Calculated properties

compound & symmetry & case & functional & remark & result \\
\hline
VRh & #65 & biaxial ε_∥ = +3%, (100) plane & HSE06 & - & lowest optical phonon frequency at Γ (imaginary shown as negative) 138.5 cm-1 \\
Cs2SeI6 & Fm-3m & - & N12 & - & lowest optical phonon frequency at Γ (imaginary shown as negative) 22.86 cm-1; double refraction (n_e − n_o) 0.000 \\
lanthanum yttriate & #156 & - & PBEsol & - & lowest optical phonon frequency at Γ (imaginary shown as negative) 119.6 cm-1; relative permittivity ε_r (electronic contribution, averaged over directions) 4.717; directionally averaged long-wavelength refractive index 2.172; double refraction (n_e − n_o) -0.039 \\
Ba2AlAu & P3m1 & - & PBEsol & - & lowest optical phonon frequency at Γ (imaginary shown as negative) 29.27 cm-1; 300 K lattice-scattering resistivity in the basal plane 150.6 μΩ-cm; phonon-induced electrical resistivity in the c direction at 300 K 221.6 μΩ-cm; electron-phonon mass enhancement parameter λ 1.089; conduction-electron mean free path at 300 K 1.867 nm \\
Ni₆BBi₂ & #225 & - & PET-OMat-S (machine-learned potential) & - & lowest optical phonon frequency at Γ (imaginary shown as negative) 51.77 cm-1 \\
CuSiP₂ & #122 & at the lattice parameters of CuGeP₂ & r2SCAN & - & lowest optical phonon frequency at Γ (imaginary shown as negative) 113.7 cm-1 \\
ordered EuS₀.₅Te₀.₅ & #26 & - & SevenNet-l3i5 (machine-learned potential) & - & lowest optical phonon frequency at Γ (imaginary shown as negative) 37.91 cm-1 \\
TiHf₂ & #65 & - & PBEsol & - & lowest optical phonon frequency at Γ (imaginary shown as negative) -48.92 cm-1 \\
Na₂SrSnBr₆ & #146 & - & r2SCAN & - & lowest optical phonon frequency at Γ (imaginary shown as negative) 45.61 cm-1 \\
MgBeGe₂As₄ & #82 & - & r2SCAN & - & lowest optical phonon frequency at Γ (imaginary shown as negative) 87.43 cm-1 \\
Al₄SiGe₃O₁₄ & #166 & - & PBEsol & - & lowest optical phonon frequency at Γ (imaginary shown as negative) -231.4 cm-1; relative permittivity ε_r (electronic contribution, averaged over directions) 3.982; directionally averaged long-wavelength refractive index 1.996; double refraction (n_e − n_o) 0.027 \\
HgBr3 & C2 & - & HSE06 & doubtful: it relaxed to a cell whose proportions differ from the given one's by over 8% & lowest optical phonon frequency at Γ (imaginary shown as negative) 14.00 cm-1 \\
Rh₂Cu₃ & #166 & biaxial ε_∥ = +0.5%, (0001) plane & r2SCAN & - & lowest optical phonon frequency at Γ (imaginary shown as negative) 71.04 cm-1 \\
CaOs2As2 & I4/mmm & - & PET-OMat-S (machine-learned potential) & - & lowest optical phonon frequency at Γ (imaginary shown as negative) 90.80 cm-1 \\
Cu2NiSiO4 & P2/m & +1.6% uniaxial strain along [001], other dimensions held & PBEsol & - & lowest optical phonon frequency at Γ (imaginary shown as negative) 85.01 cm-1 \\
TaFe₃Ni₂ & #42 & - & PBEsol & - & lowest optical phonon frequency at Γ (imaginary shown as negative) 116.3 cm-1 \\
ZnTe & P6422 & - & bond-order (force field) & doubtful: it relaxed to a cell whose proportions differ from the given one's by over 8% & lowest optical phonon frequency at Γ (imaginary shown as negative) 35.59 cm-1 \\
Sc₂SnN₃ & #71 & - & r2SCAN & - & lowest optical phonon frequency at Γ (imaginary shown as negative) 75.72 cm-1 \\
AlBNP & #25 & - & r2SCAN & - & lowest optical phonon frequency at Γ (imaginary shown as negative) 274.3 cm-1 \\
antiperovskite Sr₃SnO & #221 & +1.6% axial strain in the [001] direction & optPBE-vdW & - & lowest optical phonon frequency at Γ (imaginary shown as negative) 72.21 cm-1 \\
CdHgZnS₃ & #8 & - & PBEsol & - & lowest optical phonon frequency at Γ (imaginary shown as negative) 35.72 cm-1 \\
CsLiSnBr₄Cl₂ & #5 & biaxial ε_∥ = -3%, (001) plane & HSE06 & - & lowest optical phonon frequency at Γ (imaginary shown as negative) 27.77 cm-1 \\
SrMg₂As₂ & #139 & - & PET-MAD-S 1.6 (machine-learned potential) & - & lowest optical phonon frequency at Γ (imaginary shown as negative) 43.49 cm-1 \\
AgNCO & #63 & biaxial ε_∥ = +2%, (100) plane & rVV10 & - & lowest optical phonon frequency at Γ (imaginary shown as negative) 30.82 cm-1 \\